Task: estimate the r2SCAN result for the Ti-Mo-Co compound Ti5MoCo4 (P4/mmm, #123).
Answer: distance to the convex hull 25 meV/atom, E_coh 5.12 eV/atom, D(E_F) 0.66 per eV per atom, band-structure Sommerfeld coefficient γ_band 15.4 mJ/(mol K²) and density 6.85 g/cm³

Task: estimate the PBEsol+DMFT result for the Ir-Co-Al compound Ir2CoAl3 (P-3m1, #164).
Answer: Sommerfeld coefficient γ 8.184 mJ/(mol K²)

Task: estimate the r2SCAN+rVV10 result for Eu3Al2As4 (europium aluminum arsenide) (C2/c, #15).
Answer: distance to the convex hull 0.0 meV/atom, E_coh 4.15 eV/atom, D(E_F) 0.05 per eV per atom, band-structure Sommerfeld coefficient γ_band 0.99 mJ/(mol K²) and density 5.91 g/cm³
In experiments on it, the density is 5.718 g/cm³ (monoclinic, single crystal, 200 K, from X-ray cell).

Q: What does r2SCAN give for the Y-Zr-Ir compound Y2ZrIr3 (P63/mmc, #194)?
A: The distance to the convex hull is 0.0 meV/atom, the E_coh is 6.81 eV/atom, the D(E_F) is 0.48 per eV per atom, the band-structure Sommerfeld coefficient γ_band is 6.78 mJ/(mol K²), the density is 12.05 g/cm³ and the ΔH_f (incl. SOC) is -0.916 eV/atom.

Q: What does PET-OMAD-S (machine-learned potential) give for SiGe (Pmma)?
A: The lowest zone-center optical phonon frequency (negative if imaginary) is 93.31 cm^-1, the mean coefficient of linear thermal expansion at room temperature is 3.662 ppm/K, the mode-averaged Grüneisen parameter at room temperature is 0.495, the constant-pressure heat capacity (Cp) at room temperature is 43.36 J/(mol K) and the absolute entropy at 298.15 K is 52.64 J/(mol K).

Task: estimate the PBEsol+DMFT result for δ′-Ti2N (I41/amd, #141).
Answer: Sommerfeld coefficient γ 3.660 mJ/(mol K²)

Q: What does PBEsol+DMFT give for Ti2PS2 (R-3m)?
A: The Sommerfeld coefficient γ is 6.920 mJ/(mol K²).

Q: What does r2SCAN give for the Ti-Ni-Ga compound TiNi3Ga2 (P-3m1, #164)?
A: The distance to the convex hull is 23 meV/atom, the E_coh is 4.53 eV/atom, the D(E_F) is 0.60 per eV per atom, the band-structure Sommerfeld coefficient γ_band is 8.52 mJ/(mol K²) and the density is 8.20 g/cm³.

Q: What does r2SCAN give for Eu4Pa3O12 (europium protactinium oxide) (P1, #1)?
A: The distance to the convex hull is 0.0 meV/atom, the E_coh is 6.97 eV/atom, the D(E_F) is 0.77 per eV per atom, the band-structure Sommerfeld coefficient γ_band is 34.4 mJ/(mol K²), the density is 8.42 g/cm³ and the ΔH_f (incl. SOC) is -3.727 eV/atom.

Task: estimate the r2SCAN result for SrCu2AlS4 (strontium copper aluminum sulfide) (I-42m, #121).
Answer: distance to the convex hull 54 meV/atom, E_coh 4.25 eV/atom, D(E_F) 0.34 per eV per atom, band-structure Sommerfeld coefficient γ_band 6.48 mJ/(mol K²) and density 3.89 g/cm³

Q: What does r2SCAN give for the Sr-Pd-Ga compound SrPd3Ga9 (C2/m, #12)?
A: The distance to the convex hull is 111 meV/atom, the E_coh is 3.45 eV/atom, the D(E_F) is 0.27 per eV per atom, the band-structure Sommerfeld coefficient γ_band is 8.3 mJ/(mol K²) and the density is 7.72 g/cm³.

Q: What does PBEsol+DMFT give for 1T-TiSe2 (P-3m1, #164) (applied [1-100]–[0001] shear of +4.5%)?
A: The Sommerfeld coefficient γ is 1.713 mJ/(mol K²).